First-principles data

According to r2SCAN+rVV10, a Chevrel-phase Mo3Te4 (01-12)/cubic BN (110) stack has a minimum interfacial distance of 2.69 angstrom and an interfacial dipole energy of -0.27 eV. According to r2SCAN, MnRuIr6 in P-6m2 has a Mn 3d electron count per atom (filled states) of 5.6, an occupied Mn 3d band centre relative to EF of -2.91 eV, a Ru 4d electron count per atom (filled states) of 7.2, an occupied Ru 4d band centre relative to EF of -3.66 eV, an Ir 5d electron count per atom (filled states) of 7.9 and an occupied Ir 5d band centre relative to EF of -3.91 eV.